First-principles data

According to r2SCAN, La6CrO12 [No. 148] has a nearest-neighbour Cr–O distance of 1.87 angstrom and a nearest-neighbour La–O distance of 2.32 angstrom.

According to r2SCAN, LaMg3Pd2 [C2/m] has a nearest-neighbour Mg–Pd distance of 2.67 angstrom and a nearest-neighbour La–Pd distance of 3.08 angstrom.

At the r2SCAN+U level, Ba2FeRuO6 [No. 225] shows a nearest-neighbour Ru–O distance of 1.97 angstrom, a nearest-neighbour Fe–O distance of 2.04 angstrom and a nearest-neighbour Ba–O distance of 2.84 angstrom.

At the r2SCAN level, Ca2Ag3Au4 [No. 69] shows a minimum Ag–Ag interatomic distance of 2.73 angstrom, a minimum Au–Au interatomic distance of 2.78 angstrom and a nearest-neighbour Ca–Au distance of 3.03 angstrom.

At the r2SCAN level, Ag2AuSn [No. 119] shows a minimum Ag–Ag interatomic distance of 2.95 angstrom, a nearest-neighbour Ag–Au distance of 2.95 angstrom and a nearest-neighbour Ag–Sn distance of 2.95 angstrom.

According to r2SCAN, Ti2Ga5 [P4/mbm] has a minimum Ga–Ga interatomic distance of 2.71 angstrom and a nearest-neighbour Ti–Ga distance of 2.71 angstrom.

At the r2SCAN level, KLiU2S5 [No. 140] shows a nearest-neighbour Li–S distance of 2.37 angstrom, a nearest-neighbour U–S distance of 2.69 angstrom and a nearest-neighbour K–S distance of 3.44 angstrom.

At the r2SCAN+rVV10 level, MnSAt [Pmmn] shows a nearest-neighbour Mn–S distance of 2.43 angstrom and a nearest-neighbour Mn–At distance of 2.88 angstrom.

According to r2SCAN, YSc [No. 62] has a nearest-neighbour Y–Sc distance of 3.39 angstrom.

According to r2SCAN, Ti4FeIr [No. 123] has a nearest-neighbour Ti–Fe distance of 2.58 angstrom and a nearest-neighbour Ti–Ir distance of 2.67 angstrom.

According to r2SCAN+rVV10, Na3La2NpSe6 [No. 12] has a nearest-neighbour Np–Se distance of 2.95 angstrom, a nearest-neighbour La–Se distance of 3.00 angstrom and a nearest-neighbour Na–Se distance of 3.04 angstrom.

At the r2SCAN+rVV10 level, SnGeS2 [P21/m] shows a nearest-neighbour Ge–S distance of 2.45 angstrom and a nearest-neighbour Sn–S distance of 2.61 angstrom.